First-principles data

Ir$_{3}$Te$_{2}$ in R32 / WC / calculated band gap 0.00 eV
ZrMnGe, (001) film, about 14 Å thick (on the ordered crystal's own axes) / HSE06 / calculated band gap 0.00 eV